Task: estimate the r²SCAN+U result for MnW2O4 in I41/amd.
Answer: formation energy -1.69 eV/atom